First-principles data

Formula  Symmetry  Theory  Result
FeV4Ti  C2/m  DFT-r2SCAN  cell volume (Z = 2) 163.6 Å³; volume per atom 13.63 Å³
cubic perovskite barium ruthenate  Pm-3m  DFT-r2SCAN  volume of the unit cell 65.14 Å³; number of formula units Z 1; volume per atom 13.03 Å³
SnSrAu2O4  P-3m1  SevenNet-l3i5 (machine-learned potential)  volume of the conventional unit cell 142.5 Å³; number of formula units Z 1
Al3Pd2Sm  P6/mmm  AM05  volume of the unit cell (Z = 1) 105.0 Å³
Zn2AuPd  Pmma  DFT-r2SCAN  cell volume (8 atoms) 118.4 Å³
AlSc2N3  Immm  DFT (LDA)  unit-cell volume (Z = 2) 120.2 Å³
GaIn4BN6  Cm  DFT-r2SCAN  unit cell volume (Z = 2) 305.7 Å³
orthorhombic Sr2Ge  Pnma  DFT-r2SCAN  volume of the conventional unit cell (12 atoms) 404.3 Å³; volume per atom 33.69 Å³
GaAgV  P4/nmm  PET-MAD-S 1.6 (machine-learned potential)  unit cell volume 91.11 Å³; number of formula units Z 2; volume per atom 15.19 Å³
Nd2B5  C2/c  DFT-r2SCAN  volume of the unit cell (56 atoms) 766.1 Å³
AgPd3Hf2  P4mm  PET-OMat-S (machine-learned potential)  cell volume 105.1 Å³; number of formula units Z 1
BAsO3  R3  DFT-r2SCAN  volume of the unit cell (hexagonal axes) 1439 Å³; number of formula units Z 9
ordered Sr0.5Ca0.5Se0.5S0.5  P4mm  vdW-DF-cx  volume of the conventional unit cell (8 atoms) 210.4 Å³
ScNi2RhB  P4/mmm  DFT-r2SCAN  unit-cell volume 61.90 Å³; number of atoms in the cell 5
half-Heusler ScNiSb  F-43m  PET-OMAD-S+D3(BJ) (machine-learned potential)  volume of the unit cell 211.3 Å³; number of atoms in the cell 12
Sn3CdS4  P4mm  rev-vdW-DF2  unit-cell volume (8 atoms) 198.3 Å³
UK2BrCl6  P1  r2SCAN+U  volume of the conventional unit cell (Z = 1) 363.0 Å³
NpInTl2Br8  P2/m  r2SCAN+U  cell volume V 448.7 Å³; number of atoms in the cell 12; volume per atom 37.39 Å³
Na4BeAs2  R-3m  DFT-r2SCAN  unit cell volume (hexagonal axes, 21 atoms) 525.7 Å³
ordered CaS0.25Se0.75  Cmmm  PET-OMAD-S (machine-learned potential)  unit-cell volume (16 atoms) 391.8 Å³
Mo5Nb2Ta  I4/mmm  DFT-r2SCAN  unit cell volume 262.4 Å³; number of atoms in the cell 16
Ti4NdPb2NaO12  Pm  DFT-r2SCAN  unit cell volume (20 atoms) 239.6 Å³
Cd2YLu  Fm-3m  DFT-r2SCAN  unit cell volume 402.2 Å³; number of atoms in the cell 16
Rh3W  P63/mmc  PET-OMAD-S (machine-learned potential)  volume of the conventional unit cell 110.8 Å³; number of atoms in the cell 8
ScOI (scandium oxyiodide)  C2/m  r2SCAN+D4  conventional cell volume 540.7 Å³; number of atoms in the cell 24
Sn2RhNd  Cmcm  DFT-r2SCAN  unit cell volume 366.6 Å³; number of atoms in the cell 16; volume per atom 22.91 Å³
TmZrSb  I4/mmm  DFT-r2SCAN  volume of the unit cell (12 atoms) 296.2 Å³
Al2RuBiO6  R3  SevenNet-0 (machine-learned potential)  volume of the conventional unit cell (hexagonal axes) 315.8 Å³; number of atoms in the cell 30
ScGaK2O4  P2/m  r2SCAN+rVV10  unit cell volume 101.9 Å³; number of atoms in the cell 8
Nd3S2Br5  Pnma  r2SCAN+rVV10  cell volume V 1108 Å³; number of atoms in the cell 40
Bi2Ca2Ba  P-3m1  r2SCANh  unit cell volume 203.9 Å³; number of formula units Z 1
GaY2Ge  Cmcm  DFT-r2SCAN  unit-cell volume (Z = 4) 403.0 Å³